DFT results

Calculations on triclinic C10H14Cl2N2O2Pd (P-1, No. 2) with r²SCAN+rVV10 shifted to the HSE06 gap yield a n (λ = 589 nm, E at 35° to b) of 1.70, a n(589 nm) at 46° from the a axis of 1.79 and a refractive index at 589 nm at 38° to the c axis of 1.85.

With r²SCAN+rVV10 shifted to the HSE06 gap, we obtain for monoclinic Ba6Rh2PBr3 (C2/m, No. 12) a refractive index at 589 nm at 7° to the c axis of 3.24, a refractive index for 589 nm light polarised parallel to the b-axis of 3.32 and a refractive index nearly perpendicular to (100) at a wavelength of 589 nm of 3.32.

Calculations on tetragonal NaMgAs (P4/nmm, No. 129) with r²SCAN shifted to the HSE06 gap yield an ordinary refractive index at 589 nm of 3.08 and a n (E ∥ c, λ = 589 nm) of 3.02.

With r²SCAN shifted to the HSE06 gap, we obtain for trigonal barium metatantalate (P-31m, No. 162) an ordinary refractive index at 589 nm of 1.97 and a n (E ∥ c, λ = 589 nm) of 1.90.

With r²SCAN+U shifted to the HSE06 gap, we obtain for triclinic Li3Mn2Cr2O8 (P-1, No. 2) a refractive index at 589 nm at 51° to the c axis of 2.13, a n(589 nm) at 5° from the a axis of 2.23 and a n (λ = 589 nm, E at 13° to b) of 2.29.

Calculations on K3Ca2PaTe6 (C2/m) with r²SCAN+rVV10 shifted to the HSE06 gap yield a RI (λ = 589 nm, ⊥ ab plane) of 2.50, a refractive index for 589 nm light polarised parallel to the b-axis of 2.68 and a refractive index at 589 nm for light polarized along a of 2.68.

With r²SCAN+rVV10 shifted to the HSE06 gap, we obtain for monoclinic TlAuSnS3 (P2_1/m, No. 11) a refractive index for 589 nm light polarised parallel to the b-axis of 3.27, a refractive index at 589 nm at 53° to the c axis of 3.38 and a n(589 nm) at 32° from the a axis of 3.66.

Calculations on K2VCl4F2 (C2/m) with r²SCAN+U shifted to the HSE06 gap yield a n(589 nm) at 48° from the a axis of 1.74, a refractive index at 589 nm at 40° to the c axis of 1.86 and a refractive index for 589 nm light polarised parallel to the b-axis of 1.86.

Calculations on monoclinic Li6NiFe(CO3)2(PO4)2 (Pm, No. 6) with r²SCAN+U shifted to the HSE06 gap yield a refractive index for 589 nm light polarised parallel to the b-axis of 1.61, a n(589 nm) at 27° from the a axis of 1.68 and a refractive index at 589 nm at 21° to the c axis of 1.71.

Calculations on monoclinic Na2TlMnO4 (P2/m, No. 10) with r²SCAN+U shifted to the HSE06 gap yield a refractive index at 589 nm at 33° to the c axis of 2.01, a refractive index for 589 nm light polarised parallel to the b-axis of 2.13 and a n(589 nm) at 16° from the a axis of 2.33.

With r²SCAN+rVV10 shifted to the HSE06 gap, we obtain for monoclinic C3H4N4O2 (P2_1/c, No. 14) a refractive index for 589 nm light polarised parallel to the b-axis of 1.54, a refractive index nearly perpendicular to (100) at a wavelength of 589 nm of 1.69 and a refractive index at 589 nm at 4° to the c axis of 1.74.

With r²SCAN shifted to the HSE06 gap + SOC, we obtain for orthorhombic Rb3AuPb4 (Pmmn, No. 59) a refractive index at 589 nm for light polarized along a of 3.07, a refractive index for 589 nm light polarised parallel to the b-axis of 3.56 and a n (E ∥ c, λ = 589 nm) of 3.91.

Calculations on tetragonal TmAgTe2 with r²SCAN+rVV10 shifted to the HSE06 gap yield an ordinary refractive index at 589 nm of 3.74 and a n (E ∥ c, λ = 589 nm) of 3.70.

With r²SCAN+rVV10 shifted to the HSE06 gap, we obtain for tetragonal PbIn2F4 (I4/mmm, No. 139) an ordinary refractive index at 589 nm of 3.07 and a n (E ∥ c, λ = 589 nm) of 2.27.

Calculations on tetragonal niobium nitride (I4_1md, No. 109) with r²SCAN shifted to the HSE06 gap yield an ordinary refractive index at 589 nm of 5.98 and a n (E ∥ c, λ = 589 nm) of 5.66.

With r²SCAN+U shifted to the HSE06 gap, we obtain for triclinic CoAlW2O8 (P-1, No. 2) a n (λ = 589 nm, E at 35° to b) of 2.38, a refractive index at 589 nm at 46° to the c axis of 2.50 and a n(589 nm) at 31° from the a axis of 2.53.

With r²SCAN+rVV10 shifted to the HSE06 gap, we obtain for U2H2BrCl3 (P3m1) an ordinary refractive index at 589 nm of 2.36 and a n (E ∥ c, λ = 589 nm) of 2.05.

Calculations on monoclinic AgAsOF4 (P2_1/c, No. 14) with r²SCAN shifted to the HSE06 gap yield a n(589 nm) at 36° from the a axis of 1.61, a refractive index for 589 nm light polarised parallel to the b-axis of 1.63 and a refractive index at 589 nm at 24° to the c axis of 1.63.

Calculations on rhombohedral Tm2H4S (R-3m, No. 166) with r²SCAN shifted to the HSE06 gap yield an ordinary refractive index at 589 nm of 3.22 and a n (E ∥ c, λ = 589 nm) of 2.63.

Calculations on CsPOS2 (Immm) with r²SCAN+rVV10 shifted to the HSE06 gap yield a refractive index at 589 nm for light polarized along a of 2.01, a refractive index for 589 nm light polarised parallel to the b-axis of 1.81 and a n (E ∥ c, λ = 589 nm) of 1.69.

Calculations on tetragonal CuAuGa2S4 (I-4, No. 82) with r²SCAN shifted to the HSE06 gap yield an ordinary refractive index at 589 nm of 2.97 and a n (E ∥ c, λ = 589 nm) of 2.86.

With r²SCAN shifted to the HSE06 gap + SOC, we obtain for tetragonal BiCu2InSe4 (I-42m, No. 121) an ordinary refractive index at 589 nm of 3.14 and a n (E ∥ c, λ = 589 nm) of 3.79.

With r²SCAN shifted to the HSE06 gap, we obtain for monoclinic Na2ZrSeS2 (C2/m, No. 12) a refractive index at 589 nm at 7° to the c axis of 2.53, a refractive index nearly perpendicular to (100) at a wavelength of 589 nm of 2.76 and a refractive index for 589 nm light polarised parallel to the b-axis of 2.76.

With r²SCAN shifted to the HSE06 gap + SOC, we obtain for FrBiCdCl6 (P312) an ordinary refractive index at 589 nm of 1.87 and a n (E ∥ c, λ = 589 nm) of 1.85.

With r²SCAN+U shifted to the HSE06 gap, we obtain for NaVO(AsO4) (P21/c) a refractive index nearly perpendicular to (100) at a wavelength of 589 nm of 1.84, a refractive index for 589 nm light polarised parallel to the b-axis of 1.88 and a refractive index at 589 nm at 4° to the c axis of 2.09.

Calculations on monoclinic Rb2SrUSe4 (P2/m, No. 10) with r²SCAN+rVV10 shifted to the HSE06 gap yield a refractive index at 589 nm at 42° to the c axis of 2.08, a n(589 nm) at 24° from the a axis of 2.22 and a refractive index for 589 nm light polarised parallel to the b-axis of 2.26.

With r²SCAN+U shifted to the HSE06 gap, we obtain for monoclinic Li2Cr(AsO4)(CO3) (P2_1/m, No. 11) a refractive index for 589 nm light polarised parallel to the b-axis of 1.67, a refractive index nearly perpendicular to (100) at a wavelength of 589 nm of 1.72 and a refractive index at 589 nm at 5° to the c axis of 1.79.

Calculations on KHF (C2/m) with r²SCAN+rVV10 shifted to the HSE06 gap yield a refractive index at 589 nm at 28° to the c axis of 1.35, a refractive index for 589 nm light polarised parallel to the b-axis of 1.35 and a n(589 nm) at 27° from the a axis of 1.39.

With r²SCAN+rVV10 shifted to the HSE06 gap, we obtain for triclinic C14H8N4S6 (P-1, No. 2) a n (λ = 589 nm, E at 38° to b) of 1.72, a n(589 nm) at 56° from the a axis of 2.04 and a refractive index at 589 nm at 33° to the c axis of 2.30.

With r²SCAN shifted to the HSE06 gap, we obtain for monoclinic KLa5V2O13 (C2/m, No. 12) a refractive index for 589 nm light polarised parallel to the b-axis of 2.00, a n(589 nm) for E ⊥ bc of 2.01 and a n (E ∥ c, λ = 589 nm) of 2.03.

Calculations on CsHSeO3 (P-1) with r²SCAN shifted to the HSE06 gap yield a refractive index at 589 nm at 10° to the c axis of 1.65, a n(589 nm) at 41° from the a axis of 1.72 and a n (λ = 589 nm, E at 30° to b) of 1.76.

With r²SCAN+rVV10 shifted to the HSE06 gap, we obtain for Rb2AcScS4 (P2/m) an index of refraction at 589 nm almost perpendicular to the ab-plane of 2.19, a refractive index for 589 nm light polarised parallel to the b-axis of 2.32 and a n(589 nm) at 3° from the a axis of 2.34.